Computed values

1. Cu6MnTaSe8 (F-43m, cubic): r2SCAN number of 3d electrons per copper atom in filled states 9.7, VBM-referenced center of mass of the occupied Cu 3d partial DOS -2.35 eV, number of 3d electrons per manganese atom in filled states 5.6, VBM-referenced center of mass of the occupied Mn 3d partial DOS -2.83 eV, number of 5d electrons per tantalum atom in filled states 4.0, number of 4p electrons per selenium atom in filled states 4.6